First-principles data

Pd6Ag3Ge (No. 12) was studied in DFT (r2SCAN), where its cell volume (20 atoms) equals 313.0 Å³.
PtGeBi (No. 10) was studied in DFT (r2SCAN), where its cell volume equals 136.1 Å³ and its number of atoms in the cell equals 6.